Computed values

tetragonal BaFeB [P4/nmm]
functional: r2SCAN+rVV10
net magnetisation M of the isolated layer: 1.88 μB per formula unit
geometric thickness of one layer (without vdW radii): 5.40 Å
strain ε of the layer when freed from the bulk: -0.5 %
bulk layer spacing d: 9.58 Å
d_min (interlayer, atom to atom): 4.90 Å

monoclinic NbV2Se6 [C2/m]
functional: r2SCAN+rVV10
net magnetisation M of the isolated layer: 3.02 μB per formula unit
geometric thickness of one layer (without vdW radii): 3.17 Å
strain ε of the layer when freed from the bulk: 0.0 %
bulk layer spacing d: 6.33 Å
d_min (interlayer, atom to atom): 3.68 Å

monoclinic CaEuI4 [P2/m]
functional: r2SCAN+rVV10
net magnetisation M of the isolated layer: 7 μB per formula unit
geometric thickness of one layer (without vdW radii): 3.63 Å
strain ε of the layer when freed from the bulk: 0.0 %
bulk layer spacing d: 7.01 Å
d_min (interlayer, atom to atom): 4.22 Å